Computed values

formula	space group	functional	result
Al1 Ge1 Y1	I41md	PBE	volume of the conventional unit cell (12 atoms) 254.0 Å³
As1 B1 Ga1 Sb1	Pmm2	r2SCAN	volume of the conventional unit cell (Z = 1) 82.22 Å³; volume per atom 20.55 Å³
Bi2 Hf1 Mg1 Pt2	I-42d	PET-OMat-S (machine-learned potential)	volume of the conventional unit cell (Z = 4) 560.5 Å³
Hg3 Pb3 S2 Te4	P4mm	PBEsol	volume of the conventional unit cell (Z = 1) 341.5 Å³; volume per atom 28.46 Å³